Calculated properties

orthorhombic C4Ti3V (Cmmm)
functional: r²SCAN
energy above hull: 14 meV/atom
cohesive energy: 7.02 eV/atom
states at Fermi level: 0.29 per eV per atom
unenhanced Sommerfeld coefficient: 5.44 mJ/(mol K²)
density: 5.14 g/cm³

monoclinic Ba2Bi2In3 (C2/m)
functional: r²SCAN+rVV10
energy above hull: 78 meV/atom
cohesive energy: 3.13 eV/atom
states at Fermi level: 0.36 per eV per atom
unenhanced Sommerfeld coefficient: 5.95 mJ/(mol K²)
density: 7.03 g/cm³
formation energy with spin-orbit coupling: -0.634 eV/atom